1. Zn2OS (Pmmn): HISS electron effective mass m* 0.58 m_e